First-principles data

Within DFT-r2SCAN, AlPtCoMn (space group F-43m) is found to have a volume of the unit cell of 211.8 Å³, a number of atoms in the cell of 16 and a volume per atom of 13.24 Å³.

Nb2CIn MAX phase (space group P63/mmc) was studied in DFT-r2SCAN, where its cell volume V (Z = 2) equals 126.7 Å³.